{"formula": "Sb2AsSe2", "sg": "C2/m", "xc": "r2SCAN+rVV10", "unit-cell volume (20 atoms) [Å³]": 533.4, "volume per atom [Å³]": 26.67}
{"formula": "TaNb3AsN3", "sg": "Pmm2", "xc": "DFT-r2SCAN", "unit-cell volume (8 atoms) [Å³]": 100.2}
{"formula": "TiSi", "sg": "Cmmm", "xc": "PET-OMat-S (machine-learned potential)", "unit-cell volume (Z = 2) [Å³]": 58.47, "volume per atom [Å³]": 14.62}
{"formula": "Cs₃GaCl₆", "sg": "C222₁", "xc": "r2SCAN+rVV10", "unit-cell volume [Å³]": 1292, "number of formula units Z": 4}
{"formula": "LiAcH₃", "sg": "Pm3̄m", "xc": "DFT-r2SCAN", "unit-cell volume (5 atoms) [Å³]": 60.55}
{"formula": "YSc₄InN₆", "sg": "Pmmm", "xc": "DFT (LDA)", "unit-cell volume [Å³]": 140.0, "number of formula units Z": 1}
{"formula": "FeTeO₃F", "sg": "P2₁/c", "xc": "DFT-r2SCAN", "remark": "not the ground state", "unit-cell volume (24 atoms) [Å³]": 321.1}
{"formula": "Hf₄PbGe", "sg": "I422", "xc": "MACE-MPA-0 (machine-learned potential)", "unit-cell volume (Z = 2) [Å³]": 254.3}